Simulation summary

We ran LDA on Ag2PbSiS2Se2 (space group C2) and found that its formation energy per atom is -0.39 eV per atom.

When Bi4Sb2Se3 (space group P-3m1) is calculated with rev-vdW-DF2, the formation energy per atom is -0.16 eV per atom.

We ran r2SCAN with HSE06 band edges on Li replacing Zn (Li_Zn) in YZnPO (space group R-3m) (at the chemical potential limit most favorable to the defect) and found that its formation energy with the Fermi level at midgap is -0.27 eV.

When LiMg2SbP (space group Immm) is calculated with r2SCAN, the lowest plasma energy ħω_p over all polarisations is 0.14 eV, the principal plasma energy ratio ħω_p,mid/ħω_p,max is 0.48, the flat-surface absorptance averaged over the solar spectrum is 62 %, the −ε′/ε″ (1064 nm) is 1.05, the reflectivity R(λ = 1064 nm) is 39 % and the polarised reflectance contrast ΔR at 1064 nm is 85 points.

We ran r2SCAN+U on MgFeRhO4 (space group P4122) and found that its volume is 10.7 Å3/atom.

When the Ge 3d core level of CuGe (space group P6_3/mmc) (reference: germanium, in space group 227) is calculated with r2SCAN, the Fermi-level-referenced binding energy (BE) is 28.98 eV, the shift in binding energy is -0.38 eV, the initial-state BE shift is 0.09 eV and the screening contribution to ΔE_B is -0.47 eV.

We ran r2SCAN + spin-orbit coupling on Zr6FeSi2 (space group P-62m) and found that its spin part of the magnetisation is 0.17 T.

We ran HSE06 + spin-orbit coupling on BiSiTe3 (space group P-31m) and found that its largest principal hole effective mass is 0.43 m_0, its m_dh* is 0.29 m_0 and its effective density of states at the valence band edge at 300 K is 3.9e+18 cm⁻³.

When vanadium replacing Cd in Na3Cd2AsO6 (space group C2/m) is calculated with r2SCAN with HSE06 band edges, the charge-state transition level (3+/2+) under the CBM is 2.50 eV, the charge-state transition level (2+/+) referenced to the VBM is 1.32 eV, the charge-state transition level (2+/+) under the CBM is 1.64 eV, the charge-state transition level (+/0) referenced to the VBM is 2.50 eV and the charge-state transition level (+/0) under the CBM is 0.47 eV.

When Co0.67Ta0.18Si0.15 glass is calculated with r2SCAN (remark: a learned potential made the glass; some cells are partly ordered), the harmonic c_V at 100 K is 0.177 kJ/(kg K), the harmonic c_V at 150 K is 0.236 kJ/(kg K), the harmonic c_V at 200 K is 0.268 kJ/(kg K), the harmonic c_V at 250 K is 0.286 kJ/(kg K), the harmonic c_V at 300 K is 0.297 kJ/(kg K) and the harmonic c_V at 400 K is 0.309 kJ/(kg K).

When Sr2TeO5 (space group Cmcm) is calculated with r2SCAN, the shortest Te–O distance is 1.88 Å and the shortest Sr–O distance is 2.38 Å.

When the IrV/a-HfSiO4 interface is calculated with r2SCAN with HSE06 band edges (remark: a learned potential made the glass; doubtful), the p-type SBH is 4.276 eV.

When Hf4AlGe (space group P4/mcc) is calculated with r2SCAN, the product of resistivity and electron mean free path along the least favourable axis is 23.9 ×10⁻¹⁶ Ω m².

We ran r2SCAN on Sr2Ca3Si7 (space group P-62m) and found that its ε_2 at 0.5 eV excluding the intraband (Drude) term is 18, its ε_2 at 0.75 eV excluding the intraband (Drude) term is 24, its ε_2 at 1 eV excluding the intraband (Drude) term is 14, its ε_2 at 1.25 eV excluding the intraband (Drude) term is 10, its ε_2 at 1.5 eV excluding the intraband (Drude) term is 9.6 and its ε_2 at 2 eV excluding the intraband (Drude) term is 9.0.

When Ho replacing Ga (Ho_Ga) in ordered Ga0.5Al0.5P (space group R3m) (at the chemical potential limit most favorable to the defect) is calculated with r2SCAN with HSE06 band edges, the formation energy with the Fermi level at midgap is 2.39 eV.

We ran r2SCAN+U on LiMn(HPO4)2 (space group P2_12_12) and found that its energy above hull (E_hull) is 9 meV per atom and its mass per unit volume is 3.00 g/cm3.

When CmVO3 (space group Pnma) is calculated with HSE06, the theoretical minimum direct band gap is 2.21 eV and the theoretical band gap with SOC is 2.20 eV.

When Ga3AlN2Sb2 (space group Cmm2) (keeping the Ga3AlN2As2 lattice) is calculated with r2SCAN, the frequency of the lowest Γ-point optical mode (negative values denote imaginary frequencies) is 30.08 cm^-1.

When YPtAl4Ge2 (space group R-3m) is calculated with r2SCAN, the shortest Pt–Al distance is 2.51 Å, the shortest Al–Ge distance is 2.58 Å and the shortest Y–Ge distance is 2.96 Å.

We ran r2SCAN on VN (space group I4_1md) (300 K) and found that its phononic part of the thermal conductivity for heat flow along the crystallographic a axis is 140 W/m-K, its κ_lat (b axis) is 140 W/m-K and its lattice thermal conductivity along the c axis is 100 W/m-K. Experiment gives VN (Fm-3m) a thermal conductivity of 11.25 W/(m K) and a thermal conductivity of 11.3 W/(m K) (293 K).

When Nd replacing Ba (Nd_Ba) in Ba2AsSe3Br (space group Pnma) (4c site (0.16, 0.25, 0.69)) is calculated with r2SCAN+rVV10 with HSE06 band edges (remark: further charges may be stable; 4f levels left out), the charge-state transition level (+/-) referenced to the VBM is 1.94 eV and the charge-state transition level (+/-) under the CBM is 0.66 eV.

When V5WRu4 (space group P4/mmm) is calculated with r2SCAN, the V_zz at the W nucleus is 16.3 ×10²¹ V/m² and the (V_xx − V_yy)/V_zz at the W site is 0.00.

We ran r2SCAN+rVV10 on Cs8HBr4Cl3 (space group R-3m) and found that its V_zz at the H nucleus is -0.006 ×10²¹ V/m², its (V_xx − V_yy)/V_zz at the H site is 0.00, its absolute value of the nuclear quadrupole coupling constant of hydrogen is 0.0004 MHz, its max. NQR freq. (H) is 0.0003 MHz, its V_zz at the Cl nucleus is -0.27 ×10²¹ V/m² and its (V_xx − V_yy)/V_zz at the Cl site is 0.65.

When the Ta3Os/a-Al2O3 interface is calculated with r2SCAN (remark: a learned potential made the glass), the work function of the metal surface exposed by separating the interface is 3.920 eV and the work of adhesion W_ad for rigid separation is 3.051 J/m^2.